First-principles data

r2SCAN run on SrRhZnAl2 (space group I4mm, #107) finished: unit cell volume = 199.8 Å³, number of atoms in the cell = 10